Simulation summary

Ti2WZn (P4/mmm, no. 123)
functional: r2SCAN meta-GGA
electronic DOS at the Fermi energy: 0.83 per eV per atom

PdAu2Sn6 (C2/m, no. 12)
functional: r2SCAN meta-GGA
electronic DOS at the Fermi energy: 0.34 per eV per atom

WPd6Pt2 (C2/m, no. 12)
functional: r2SCAN meta-GGA
electronic DOS at the Fermi energy: 0.69 per eV per atom

Y2Hf4In3N3 (C2/c)
functional: r2SCAN meta-GGA
electronic DOS at the Fermi energy: 0.31 per eV per atom